First-principles data

Crystal	Method	net spin moment [μB per atom]
antifluorite potassium oxide	HSE	0.00